formula, symmetry, system, method, remark, occupied surface-state energy referenced to the valence band top [eV], depth of empty surface states below the conduction band minimum [eV], direction-averaged surface stress (tensile positive) [N/m]
Nd2Ta2O7Cl2, C2/m, "(010) slab, outermost layer Nd2Ta2O7Cl2, subsurface Nd2Ta2O7Cl2", r2SCAN meta-GGA, 4f levels left out, 0.29, 0.35, 1.5
Ca2ZrSi4O12, P21/m, "(010) slab, outermost layer half a plane of CaO2, subsurface Si2O", r2SCAN meta-GGA, -, 1.35, 0.49, -0.5